formula	symmetry	functional	remark	magnetic moment per formula unit [μB]
triclinic Be8Cd8Si16BiAs31	P1	r2SCANh	-	0.00
half-Heusler TiNiPb	-	r2SCAN	-	0.00
PtFeNi6	Fm-3m	PBE	another spin order may be lower	6.94
orthorhombic CeNb3O9	Cmmm	r2SCAN	the magnetic order is undecided	0.01
La2CoO2S2	P42/nmc	r2SCAN	-	0.00
BiPa2S6	P-1	r2SCAN+rVV10	-	0.00
rhombohedral Ga3GeAs3	R3	r2SCAN	-	0.00
CaIrRhO6	P-31m	HSE06	another spin order may be lower	4.00
tetragonal Ba2IrO4	P4/mmm	vdW-DF-cx	-	0.00
Cs3In10Sb7	Cc	r2SCAN+rVV10	-	0.00
V3Zn2N	P4132	r2SCAN	-	0.00
monoclinic CaCuGe2O6	C2/c	r2SCAN+U+rVV10	-	0.00
MnP-type IrSi	-	PBE+D3	-	0.00
CaSn3Te4	I4132	r2SCAN	-	0.00
orthorhombic Dy3CoO6	Cmc2_1	r2SCAN+U	4f moments left out	4.0
tetragonal Cu9Be4AuSi4B2S20	I-4	r2SCAN	-	0.00